UO2At (Cmcm) by r2SCAN+rVV10 => magnitude of m_s(U) with SOC 0.81 μ_B